hexagonal Mo$_{2}$Sc (No. 194)
functional: isotropic Eliashberg theory in r2SCAN
superconducting T$_{c}$ within the isotropic approximation to Eliashberg theory: 5.0 K

NiAs-type SnCu
functional: isotropic Eliashberg theory in r2SCAN
superconducting T$_{c}$ within the isotropic approximation to Eliashberg theory: 0.0 K
lab value: SnCu (amorphous, metallic glass): superconducting temperature 3 K

hexagonal NbTi$_{3}$N$_{4}$ (No. 194)
functional: isotropic Eliashberg theory in PBEsol
superconducting T$_{c}$ within the isotropic approximation to Eliashberg theory: 12.1 K

rhombohedral ErCaTe$_{2}$ (No. 166)
functional: isotropic Eliashberg theory in r2SCAN
superconducting T$_{c}$ within the isotropic approximation to Eliashberg theory: 0.0 K

Li2PdH3 (C2/m), spin-orbit: if heavy
functional: isotropic Eliashberg theory in r2SCAN
superconducting T$_{c}$ within the isotropic approximation to Eliashberg theory: 0.0 K

fluorite-type cobalt disilicide (No. 225), spin-orbit: if heavy
functional: isotropic Eliashberg theory in r2SCAN
superconducting T$_{c}$ within the isotropic approximation to Eliashberg theory: 0.4 K
lab value: superconducting temperature 1.22 K